Calculated properties

compound	symmetry	theory	result
ScNiAuIn	F-43m	r2SCAN	energy above hull 101 meV/atom; cohesive energy 4.13 eV/atom; states at Fermi level 0.55 per eV per atom; unenhanced Sommerfeld coefficient 5.20 mJ/(mol K²); density 10.03 g/cm³; formation energy with spin-orbit coupling -0.524 eV/atom
ordered Ta2W0.5Mo0.5	P4/mmm, tetragonal	r2SCAN	energy above hull 3 meV/atom; cohesive energy 7.69 eV/atom; states at Fermi level 0.90 per eV per atom; unenhanced Sommerfeld coefficient 6.36 mJ/(mol K²); density 16.17 g/cm³; formation energy with spin-orbit coupling -0.121 eV/atom
Al4MgPt	Cmcm, orthorhombic	r2SCAN	energy above hull 51 meV/atom; cohesive energy 4.10 eV/atom; states at Fermi level 0.28 per eV per atom; unenhanced Sommerfeld coefficient 3.96 mJ/(mol K²); density 5.15 g/cm³; formation energy with spin-orbit coupling -0.468 eV/atom
La2Pd2Te	P4/mbm	r2SCAN+rVV10	energy above hull 99 meV/atom; cohesive energy 5.12 eV/atom; states at Fermi level 0.31 per eV per atom; unenhanced Sommerfeld coefficient 3.65 mJ/(mol K²); density 8.34 g/cm³; formation energy with spin-orbit coupling -1.140 eV/atom
GdFe6Sn6	Cmcm	r2SCAN	energy above hull 69 meV/atom; cohesive energy 4.04 eV/atom; states at Fermi level 0.40 per eV per atom; unenhanced Sommerfeld coefficient 12.2 mJ/(mol K²); density 8.69 g/cm³; formation energy with spin-orbit coupling -0.073 eV/atom
CuSe3Te	P-1, triclinic	r2SCAN+rVV10	energy above hull 139 meV/atom; cohesive energy 2.90 eV/atom; states at Fermi level 0.36 per eV per atom; unenhanced Sommerfeld coefficient 4.20 mJ/(mol K²); density 5.24 g/cm³; formation energy with spin-orbit coupling 0.045 eV/atom
Al3Ti2V	Cmmm, orthorhombic	r2SCAN	energy above hull 7 meV/atom; cohesive energy 4.55 eV/atom; states at Fermi level 0.47 per eV per atom; unenhanced Sommerfeld coefficient 6.60 mJ/(mol K²); density 4.03 g/cm³
Mg3AuIn	Pm-3m	r2SCAN	energy above hull 39 meV/atom; cohesive energy 2.51 eV/atom; states at Fermi level 0.28 per eV per atom; unenhanced Sommerfeld coefficient 3.25 mJ/(mol K²); density 6.23 g/cm³; formation energy with spin-orbit coupling -0.335 eV/atom